Simulation summary

compound, symmetry, case, method, remark, result, experiment
rhombohedral CaBa2SbO6, R-3, -, r²SCAN, -, resistivity times mean free path along worst axis 36.9 ×10⁻¹⁶ Ω m²; spin polarisation of current -100 %, -
CaPo, Fm-3m, -, r²SCAN, -, bulk modulus 35 GPa, -
monoclinic SnBa2Te3, C2/m, -, r2SCAN+rVV10, -, bulk modulus 34 GPa, -
hexagonal cadmium(II) telluride (CdTe), P6422, "hydrogen in an interstitial position, growth conditions giving the lowest defect formation energy", r2SCAN+rVV10 with HSE06 band edges, -, formation energy with Fermi level at valence band top (charge +1) 0.99 eV; formation energy with Fermi level at valence band top (charge 0) 1.90 eV; formation energy with Fermi level at valence band top (charge -1) 2.99 eV, -
orthorhombic scandium sesquiselenide (Sc2Se3), Immm, -, revM06, -, calculated band gap 3.0 eV, Sc2Se3 (Fddd): band gap = 2.13 eV
monoclinic potassium lanthanum tetraphosphate (KLaP4O12), P21, -, r²SCAN, -, elastic constant (C44) 26.0 GPa; elastic constant (C55) 46.2 GPa; elastic constant (C66) 36.8 GPa; elastic constant (C15) -6.1 GPa; elastic constant (C25) -9.2 GPa; elastic constant (C35) -0.8 GPa, -
monoclinic Pu2PaRb2S6, C2/m, -, r2SCAN+rVV10, -, "sizes of spin moments (with spin-orbit coupling, Pa) 0.77 μB; sizes of spin moments (with spin-orbit coupling, Pu) 4.54 μB", -
gallium mononitride (GaN), -, tin-for-gallium substitution adjacent to a magnesium-for-gallium substitution, HSE06, shallow levels aren't counted, only stable charge 0 e, -
tetragonal Pt4Y2P3, I-4m2, -, r²SCAN, -, reflectance (450 nm) 42 %; reflectance (550 nm) 41 %; reflectance (633 nm) 46 %; reflectance (650 nm) 47 %, -
CsRb(BF4)2, R-3m, -, r²SCAN, -, volume 17 Å³ per atom, -
Cu2ZnSi0.333Ge0.667Te4, I-42m, configurationally random alloy, r2SCAN+rVV10, -, energy of formation -0.2 eV per atom, -
orthorhombic PdV5TiTa, Immm, -, r²SCAN, -, density 8.494 g/cm³; mean distance to the nearest neighbour 2.656 Å; lattice constant a 6.090 Å; lattice constant b 6.150 Å; lattice constant c 6.159 Å; mean distance from the V site to its 8 nearest neighbours 2.656 Å, -
InGaSb2, P-4m2, +3.6% shear strain between [110] and [001], r²SCAN, -, lowest optical phonon at the zone centre (negative if imaginary) 37.99 cm⁻¹, -
AuSiP, R3m, (11-20) surface, r2SCAN+rVV10, -, surface ionization energy 5.7 eV, -
trigonal Hg2Ta3Sc2C4(0001) surface, P-3m1, -, the study of adsorption in HSE06 (starting from r2SCAN's structures), -, adsorption energy of O by HSE06 1.82 eV, -
orthorhombic Rh3V12Si, Pmmm, -, r²SCAN, -, permittivity at 633 nm (ε1) -8.6; permittivity at 633 nm (ε2) 41, -